1. orthorhombic CaS4Y2 (space group Cmcm, #63): r²SCAN shortest Y–S bond length 2.67 Å, shortest Ca–S bond length 2.77 Å
2. rhombohedral Ga2Ir7La3 (space group R-3m, #166): r²SCAN shortest Ir–Ga bond length 2.53 Å, NN Ir–Ir separation 2.68 Å, shortest La–Ir bond length 3.15 Å, shortest La–Ga bond length 3.20 Å
3. MgTeO3 (space group Pnma): r²SCAN shortest Te–O bond length 1.90 Å, shortest Mg–O bond length 2.11 Å
4. Ac2PuH8 (space group Immm): r²SCAN shortest Pu–H bond length 2.32 Å, shortest Ac–H bond length 2.48 Å, NN H–H separation 2.50 Å
5. KLi3Pa2S6 (space group C2/m): r²SCAN shortest Li–S bond length 2.42 Å, shortest Pa–S bond length 2.59 Å, shortest K–S bond length 3.22 Å
6. orthorhombic Cr2FeIrO8 (space group Cmmm, #65): r²SCAN+U shortest Cr–O bond length 1.89 Å, shortest Ir–O bond length 1.92 Å, shortest Fe–O bond length 1.96 Å
7. orthorhombic Mg2ScZn (space group Cmcm, #63): r²SCAN shortest Sc–Zn bond length 2.89 Å, NN Mg–Mg separation 2.93 Å
8. monoclinic C4H4N4O2 (space group P21/c, #14): r²SCAN+rVV10 shortest H–N bond length 1.01 Å, shortest C–H bond length 1.08 Å, shortest O–N bond length 1.23 Å, shortest C–N bond length 1.32 Å, NN C–C separation 1.39 Å